DFT results

## Rb$_{3}$K$_{5}$H$_{8}$ in R-3m
r²SCAN results
nearest-neighbour bond length d(K–H): 2.85 angstrom
nearest-neighbour bond length d(Rb–H): 2.95 angstrom

## TiNbAl in Pnma
r²SCAN results
nearest-neighbour bond length d(Nb–Al): 2.75 angstrom
nearest-neighbour bond length d(Ti–Al): 2.75 angstrom

## Ba$_{2}$Mn$_{3}$Bi$_{2}$O$_{2}$ in I4/mmm
r²SCAN results
nearest-neighbour bond length d(Mn–O): 2.19 angstrom
nearest-neighbour bond length d(Ba–O): 2.78 angstrom
nearest-neighbour bond length d(Mn–Bi): 2.81 angstrom

## Ag$_{3}$(AsO$_{4}$)$_{2}$ in P-1
r²SCAN results
nearest-neighbour bond length d(As–O): 1.66 angstrom
nearest-neighbour bond length d(Ag–O): 2.04 angstrom

## Cs$_{2}$WSe$_{4}$ in Pnma
r²SCAN+rVV10 results
nearest-neighbour bond length d(W–Se): 2.31 angstrom
nearest-neighbour bond length d(Cs–Se): 3.55 angstrom